First-principles data

Crystal; Symmetry; Theory; Mean bond length between the Hg site and its 6 nearest neighbours [Å]
Hg₄PbS₃Se₂; C2/m; r2SCAN; 2.828